DFT results

Compound; Space group; Theory; Remark; Result
CaRhBi; Pnma; PBEsol; -; cell volume V (Z = 4) 270.2 Å³
Al3B4N7; #160; PET-OMat-S (machine-learned potential); -; unit cell volume (hexagonal axes, 42 atoms) 334.9 Å³
nitrogen; #71; LDA; doubtful: it relaxed to a cell whose proportions differ from the given one's by over 8%; "unit cell volume 64.67 Å³; number of atoms in the cell 4"
Re2MnB3; #63; PBE; -; "unit cell volume 230.2 Å³; number of formula units Z 4; volume per atom 9.590 Å³"
bcc cesium; -; optB88-vdW; -; "cell volume V 205.5 Å³; number of atoms in the cell 2; volume per atom 102.8 Å³"
Ca2ZnAl6; #12; r2SCAN+SOC; -; "unit-cell volume 359.5 Å³; number of atoms in the cell 18; volume per atom 19.97 Å³"
Mg2CdZnO4; #8; MACE-MPA-0 (machine-learned potential); -; cell volume V (16 atoms) 213.2 Å³
Ba3ReN3; #176; r2SCAN+rVV10; -; volume of the conventional unit cell (14 atoms) 327.3 Å³
InAl3N2As2; P-4m2; PET-OMAD-S (machine-learned potential); -; "unit cell volume 131.9 Å³; number of atoms in the cell 8"
MgCd2WN4; I-42m; SOGGA; -; conventional cell volume (16 atoms) 228.0 Å³
CdAl2Te4; #97; PBEsol; -; unit cell volume (Z = 2) 408.3 Å³
Li6Pd5As; #10; r2SCAN; -; "volume of the unit cell 164.9 Å³; number of formula units Z 1"